PET-OMat-S (machine-learned potential) run on Ge3Si3N8 in Pm finished: volume of the conventional unit cell = 162.7 Å³, number of formula units Z = 1
r²SCAN run on Mg2Co5InB2 in P4/mbm finished: unit cell volume (Z = 2) = 230.2 Å³
MACE-MPA-0 (machine-learned potential) run on HfSiO4 in P-4m2 finished: cell volume V = 64.11 Å³, number of atoms in the cell = 6, volume per atom = 10.68 Å³
r²SCAN run on LaPd6Al in P4/mmm finished: volume of the conventional unit cell (Z = 1) = 132.7 Å³